First-principles data

[DFT-PBEsol] Fe₂S₆Te (No. 136), under an applied pressure of 20 GPa: magnetization M = 0.24 Bohr magnetons per atom